DFT results

crystal  space group  case  theory  remark  result
Cs4IO5  I4  -  r²SCAN+rVV10  -  spin contribution to the total magnetic moment with SOC 1.00 μB per formula unit
MnP-type PdSi  Pnma  -  r²SCAN  -  root mean square electron velocity on the Fermi surface 0.82 ×10⁶ m/s; electron–phonon coupling-weighted log-average phonon energy ħω_log 17 meV; α²F(ω)/ω-weighted RMS phonon energy 22 meV; λ⟨ω²⟩ 180 meV²; median phonon energy weighted by α²F(ω)/ω 16 meV; maximum phonon energy 48 meV
BaSr6Ca2  C2/m  -  r²SCAN  -  mean net atomic charge of Ba from Bader analysis 0.32 e; mean net atomic charge of Sr from Bader analysis 0.26 e; mean net atomic charge of Ca from Bader analysis -0.95 e
In2AlGaTe4  P1  -  r²SCAN  -  electron effective mass 0.28 mₑ
BaSO4(112) surface  I-4  -  r²SCAN  -  surface formation energy 0.4 J m⁻²
Y2ZnAl3  Fmmm  -  r²SCAN  -  crystallographic density D_x 4.30 g/cm^3; E_hull (compound itself excluded from the hull) 14 meV/atom; cohesive energy of the solid 3.95 eV per atom; N(E_F) 0.44 per eV per atom
Hf2Se3  R-3  neutral hydrogen interstitial, in the selenium-rich limit, using a cell of 30 atoms  GGA-PBEsol  -  ΔE_f 0.2 eV
MgPdAl  Imma  -  r²SCAN  -  principal EFG component V_zz at the Mg site -0.58 ×10²¹ V/m²; asymmetry parameter of the electric field gradient at Mg 0.99; Mg quadrupolar coupling constant C_Q (absolute value) 2.79 MHz; highest-frequency Mg NQR line 0.739 MHz; principal EFG component V_zz at the Pd site -8.28 ×10²¹ V/m²; asymmetry parameter of the electric field gradient at Pd 0.02
Pm-3m LaAlO3 (110) with an I-42d CuAlS2 (101) overlayer, coincidence cell 2  -  -  r²SCAN+rVV10  -  ideal work of separation 1.53 J m⁻²; shortest interatomic distance across the interface 1.77 Å; potential step due to the interface dipole 1.51 eV
Ba2ZnAs2  Ibam  -  HSE  -  calculated VBM–CBM gap 1.2 eV
NaLiCdSnTe4  I-4  -  r²SCAN  -  enthalpy of formation -0.7 eV per atom
Bi2MgSnO6  R3  -  r²SCANh  -  ε_∞ 4.83; lowest zone-centre optical mode frequency 78 cm^-1; highest optical phonon frequency for q → 0 including the nonanalytic term 675 cm^-1
K3Nb3O6(BO3)2  P31m  p-type carriers  HSE06 + SOC  -  Seebeck coefficient S at T = 600 K and doping concentration 1e+18 cm⁻³ 854 μV/K; Seebeck coefficient S at T = 600 K and doping concentration 1e+19 cm⁻³ 655 μV/K; Seebeck coefficient S at T = 600 K and doping concentration 1e+20 cm⁻³ 458 μV/K; Seebeck coefficient S at T = 600 K and doping concentration 1e+21 cm⁻³ 265 μV/K
CsLiMgH4  P21  -  r²SCAN  -  crystallographic density D_x 2.55 g/cm^3; E_hull (compound itself excluded from the hull) 30 meV/atom; cohesive energy of the solid 2.25 eV per atom
amorphous Sn46In24Ge22Al8 oxide  -  -  r²SCAN+rVV10  a learned potential made the glass; this method failed its lab check; its conductivities tend to be low  κ_AF at 100 K 0.403 W/(m·K); κ_AF at 150 K 0.534 W/(m·K); κ_AF at 200 K 0.624 W/(m·K); κ_AF at 250 K 0.688 W/(m·K); κ_AF at 400 K 0.789 W/(m·K); κ_AF at 500 K 0.821 W/(m·K)
CsK2AsO4  I-42m  external pressure of 5 GPa  r²SCAN  without LO-TO splitting  highest Γ-point phonon frequency 819 cm^-1